- HgCd2SSe2 in Cm: HSE06 hybrid DFT calculated VBM–CBM gap 1.03 eV
- GdHg3 intermetallic in P6_3/mmc, No. 194: r2SCAN meta-GGA (remark: metallic, and in good metals electrons carry most of the heat) K/μ 3.89, longitudinal wave speed c_L 2.60 km s⁻¹, transverse elastic wave velocity v_t 1.14 km s⁻¹, Debye sound velocity v_D 1.29 km s⁻¹, Θ_D 133 K, κ_ph,min 0.33 W/m-K
- Mg2CdZn2Te5 in I-4m2, Co on Mg's site: r²SCAN+rVV10 with HSE06 band edges zero-phonon line for hole capture in charge state -1 1.70 eV, Franck–Condon relaxation energy on hole trapping by the -1 charge state 0.17 eV, average phonon energy ⟨ħω⟩ for hole trapping at a defect of charge -1 23 meV, lower bound to the Huang-Rhys S factor for hole capture at a centre in charge state -1 7.5, ΔE_b (classical, nonradiative hole capture, q = -1) 3.40 eV, peak emission energy E_em for hole capture at charge -1 (if radiative) 1.53 eV
- nickel platinum fluoride (Ni2PtF8) in C2/m, No. 12, (001) surface plane, thickness t = 4.2 Å: r²SCAN+rVV10 (remark: not the ground state) surface ionization energy 7.32 eV
- Nd2TiO5 in Pnma: r2SCAN meta-GGA total (electronic + ionic) dielectric constant 17.0
- pyrite-type SiN2, sulfur substitutional on nitrogen: r²SCAN with HSE06 band edges luminescence band width at room temperature for capture of a hole by the defect with charge 0 0.86 eV
- NaZn(CO3)(OH) in Pc, No. 7, T = 300 K: r2SCAN meta-GGA cubic-to-harmonic force ratio in percent at classical thermal displacements 15
- scandium hafnium germanide (Sc2HfGe2) in P4/mbm, No. 127: r2SCAN meta-GGA D(E_F) with spin-orbit interaction 0.83 per eV per atom